Calculated properties

Within PET-OMAD-S (machine-learned potential), SrCu2PbSe4 [Ama2] is found to have a cell volume V of 779.6 Å³, a number of atoms in the cell of 32 and a volume per atom of 24.36 Å³.
Mg3B2CrO8 [Pc] was studied in PBE+U, where its unit cell volume equals 273.0 Å³, its number of atoms in the cell equals 28 and its volume per atom equals 9.750 Å³.
BaPbGe2O6 [P4/mmm] was studied in GGA-PBE, where its volume of the conventional unit cell equals 125.4 Å³ and its number of atoms in the cell equals 10.
PInO3 [Pnma] was studied in r²SCAN, where its unit-cell volume equals 242.4 Å³ and its number of formula units Z equals 4.
TiNiAl [P4122] was studied in r²SCAN, where its unit-cell volume equals 165.7 Å³ and its number of atoms in the cell equals 12.
Within PBE+D3(BJ), WS2 [P63/mmc] is found to have a unit cell volume (6 atoms) of 104.5 Å³.
Within SCAN+rVV10, Mg4Ir3RhPt4Zn4 [P-43m] is found to have a volume of the unit cell of 220.7 Å³, a number of formula units Z of 1 and a volume per atom of 13.79 Å³.
TiRu3O8 [C2/m] was studied in DFT-LDA, where its unit cell volume equals 243.3 Å³ and its number of formula units Z equals 2.
Within r²SCAN+rVV10, MoB2O6 [Cm] is found to have a unit cell volume (Z = 2) of 265.5 Å³.
SrAl2ThO6 [P4/mmm] was studied in r²SCAN, where its conventional cell volume (10 atoms) equals 107.0 Å³ and its volume per atom equals 10.70 Å³.
scheelite-type SmVO4 was studied in GGA-PBEsol, where its unit cell volume equals 293.8 Å³ and its number of atoms in the cell equals 24.
Within GGA-PBEsol, NiCu4In3 [P3m1] is found to have a cell volume of 128.1 Å³ and a number of atoms in the cell of 8.
Y3Ni2MnAl3 [P-62m] was studied in SevenNet-0 (machine-learned potential), where its unit cell volume equals 165.3 Å³, its number of formula units Z equals 1 and its volume per atom equals 18.37 Å³.
LiScIrAs [F-43m] was studied in r²SCAN, where its cell volume (16 atoms) equals 239.0 Å³.
Within RPBE, CrB-type ScSi [Cmcm] is found to have a volume of the unit cell of 148.6 Å³, a number of atoms in the cell of 8 and a volume per atom of 18.58 Å³.
CaO3 [Aea2] was studied in MACE-MPA-0 (machine-learned potential), where its volume of the unit cell (16 atoms) equals 200.6 Å³.